crystal, space group, method, "volume of the conventional unit cell (hexagonal axes, Z = 6) [Å³]", volume per atom [Å³]
KInF3, R-3, HSE06, 576.1, 19.20